| Crystal | Space group | Theory | Result |
|---|---|---|---|
| Ba7LaIn4Ta4O24 | P-42m | r2SCAN meta-GGA | ρ_calc 7.77 g/cc; E_hull (compound itself excluded from the hull) 67 meV atom⁻¹; E_coh per atom 6.14 eV per atom; density of states at the Fermi energy 0.21 per eV per atom |
| C8H18MnN16O6 | P-1 | r2SCAN+rVV10 | T_CW -0.39 K |